Computed values

Calculations on VNbCB [R3m, No. 160] with r²SCAN yield a unit-cell volume (hexagonal axes, Z = 3) of 127.7 Å³ and a volume per atom of 10.65 Å³.

Calculations on CoNiPt2 [P4/mmm, No. 123] with r²SCAN yield a unit-cell volume of 53.24 Å³, a number of formula units Z of 1 and a volume per atom of 13.31 Å³.

With PET-MAD-S 1.6 (machine-learned potential), we obtain for SrCu6F8 [R-3, No. 148] a unit-cell volume (hexagonal axes) of 556.7 Å³ and a number of formula units Z of 3.

With r²SCAN, we obtain for BaPt2Sn [Pmmn, No. 59] a unit-cell volume of 207.5 Å³ and a number of atoms in the cell of 8.

Calculations on KAg3ZrSe4 [P-43m, No. 215] with DFT-LDA yield a unit-cell volume of 248.4 Å³, a number of atoms in the cell of 9 and a volume per atom of 27.60 Å³.

Calculations on MgHf4InC2 [P-6m2] with GGA-PBEsol yield a unit-cell volume of 140.2 Å³, a number of atoms in the cell of 8 and a volume per atom of 17.52 Å³.

With r2SCAN+rVV10, we obtain for C10H6N2O4 [P-1] a unit-cell volume (44 atoms) of 429.0 Å³.

Calculations on Pb2Ge3C [P3m1, No. 156] with MACE-MPA-0 (machine-learned potential) yield a unit-cell volume of 148.6 Å³ and a number of formula units Z of 1.

Calculations on Na2IrH5 [Pnma, No. 62] with r²SCAN yield a unit-cell volume of 325.4 Å³ and a number of atoms in the cell of 32.

Calculations on Ag3AuAl2 [Amm2, No. 38] with EAM (force field) yield a unit-cell volume (12 atoms) of 208.5 Å³ and a volume per atom of 17.37 Å³.

With r2SCAN+SOC, we obtain for Ba2CuAu [P63/mmc] a unit-cell volume (Z = 2) of 305.4 Å³ and a volume per atom of 38.18 Å³.

With GGA-PBEsol, we obtain for Y5Nb2O12 [C2/m] a unit-cell volume (38 atoms) of 499.9 Å³.